Crystal; Space group; Functional; Remark; Result
LaSnAlTiO6; F-43m; r2SCAN; -; "cell volume 456.2 Å³; number of formula units Z 4"
K3Na2I5; Immm; r2SCAN; -; "cell volume 805.4 Å³; number of atoms in the cell 20"
BaPbTi2O6; Pmm2; MACE-MPA-0 (machine-learned potential); doubtful: it relaxed to a cell whose proportions differ from the given one's by over 8%; cell volume (10 atoms) 139.4 Å³
Ti3N2O3; Cmcm; optB88-vdW; -; "cell volume (Z = 4) 372.2 Å³; volume per atom 11.63 Å³"
ScZr2AgCu2Al3; Amm2; HSEsol; -; "cell volume (18 atoms) 305.8 Å³; volume per atom 16.99 Å³"
Ca2CuO2Cl; R-3m; r2SCAN; -; "cell volume (hexagonal axes) 327.1 Å³; number of atoms in the cell 18; volume per atom 18.17 Å³"
Sn3SiO8; C2; PBEsol; -; "cell volume 308.2 Å³; number of formula units Z 2"
RaAg2S2; P-3m1; r2SCAN; -; cell volume (Z = 1) 126.2 Å³
BaCaCdS3; Cmcm; PBEsol; -; "cell volume 597.9 Å³; number of formula units Z 4"
MgVPO2F8; Cm; PET-OMat-S+D3(BJ) (machine-learned potential); -; "cell volume (26 atoms) 363.0 Å³; volume per atom 13.96 Å³"
KPb2BiTe; R3m; r2SCAN+rVV10; -; "cell volume (hexagonal axes) 552.0 Å³; number of atoms in the cell 15; volume per atom 36.80 Å³"
Cs2Ce2Se5; Cmce; r2SCAN+rVV10; -; "cell volume 1124 Å³; number of atoms in the cell 36"